Y₃Pd₃CdIn₂ [Amm2] by r2SCAN → average DOS within approximately ±0.2 eV of the Fermi level 0.611 states/eV per atom
Pd₅In₂Cu [I4/mmm] by BEEF-vdW (remark: doubtful) → average DOS within approximately ±0.2 eV of the Fermi level 0.396 states/eV per atom
TaZn₂ [Immm], constrained to the TaPd₂ lattice by PBEsol → average DOS within approximately ±0.2 eV of the Fermi level 0.902 states/eV per atom, ⟨vF⟩ 3.316 10⁵ m/s, Drude ħω_p (rms average over x, y and z) 4.909 eV, direction-averaged ρλ 8.375 10⁻¹⁶ Ω m²
Fe₃B₄(010) slab [Immm], thickness t = 5.9 Å by PBEsol → average DOS within approximately ±0.2 eV of the Fermi level 0.578 states/eV per atom, spin polarization around the Fermi energy -51.36 %, maximum local spin moment 1.459 μB
Ti₆Ru₅Ir(001) slab [Immm], thickness t = 6.5 Å by PBEsol → average DOS within approximately ±0.2 eV of the Fermi level 0.798 states/eV per atom